Q: What does HSE give for Mg6ZnMnO8 [P4/mmm, No. 123]?
A: The magnetic moment per formula unit is 0.00 μB.

Task: estimate the r²SCAN result for Sc3Mo8N16 [P2/m, No. 10].
Answer: total magnetic moment 0.00 μB/formula unit

Q: What does GGA-PBE give for ZrCo6Tl6 [Immm, No. 71]?
A: The magnetic moment is 0.00 μB per formula unit.

Task: estimate the GGA-PBEsol result for RbGdSe2 [R-3m, No. 166] (remark: other calculations of this phase find no net moment).
Answer: magnetic moment 7.0 μB per formula unit

Q: What does r²SCAN+rVV10 give for PdPuCl6 [C2/m, No. 12]?
A: The magnetic moment per formula unit is 0.00 μB.

Q: What does r²SCAN+rVV10 give for CsLa4InTe4 [R-3m, No. 166]?
A: The total spin moment is 0.41 μB per formula unit.

Task: estimate the r²SCAN result for Mn6Ru2Ag [I4/mmm, No. 139].
Answer: total magnetic moment 0.00 μB/formula unit

Q: What does r²SCAN give for LaMn6Sn4Ge2 [P6/mmm, No. 191]?
A: The net magnetic moment per f.u. is 21.93 Bohr magnetons.

Q: What does r²SCAN give for Ni2Pa3B2N3 [I4/mmm] (remark: the magnetic order is undecided)?
A: The total moment μ_tot is 0.65 μB per formula unit.

Task: estimate the r²SCAN result for Y3Mn3S8 [R-3m].
Answer: magnetic moment per formula unit 14.0 μB

Task: estimate the r²SCAN+U result for Zn2MnGeO6 [R3, No. 146].
Answer: total magnetic moment per formula unit 3.0 μB

Task: estimate the OFR2 result for FePdNi4 [C2/m, No. 12].
Answer: net magnetic moment 5.79 μB per formula unit

Task: estimate the GGA-PBEsol result for CaTiAsI [Pmm2, No. 25] (remark: another spin order may be lower).
Answer: net magnetic moment 2.0 μB per formula unit

Q: What does r²SCAN give for Sc2C [R-3m] (remark: the magnetic order is undecided)?
A: The total spin moment per formula unit is 0.17 μB.

Q: What does r²SCAN give for Ni3RhGe2 [Pmc21, No. 26]?
A: The magnetic moment is 0.00 μB/formula unit.

Task: estimate the r²SCAN result for KSrGeP2 [Fmmm, No. 69].
Answer: total spin moment per formula unit 0.00 μB

Task: estimate the r²SCAN result for NaLiMn2Cl6 [Pmn21, No. 31].
Answer: total magnetic moment 0.00 μB/formula unit

Q: What does r²SCAN give for Ba4Bi3MnO12 [Im-3m, No. 229]?
A: The magnetic moment is 0.00 μB per formula unit.

Task: estimate the r²SCAN result for PbCu2FeSe4 [I-42m, No. 121].
Answer: total spin moment per formula unit 0.00 μB

Q: What does r²SCAN+rVV10 give for MgNi4S5 [P-6m2, No. 187]?
A: The net moment per formula unit is 0.00 μB.

Task: estimate the r²SCAN+U result for CrSb3(PO4)6 [R3, No. 146].
Answer: magnetic moment 3.00 μB/formula unit

Task: estimate the r²SCAN result for Zr2AgAl3 [P63/mmc, No. 194].
Answer: net magnetic moment per f.u. 1.39 Bohr magnetons

Task: estimate the r²SCAN result for Y3Cu2Ga [P-3m1, No. 164].
Answer: magnetic moment 0.00 μB per formula unit

Q: What does r²SCAN+U give for Sr2FeMoO6 [I4/m]?
A: The magnetic moment per formula unit is 4.0 μB.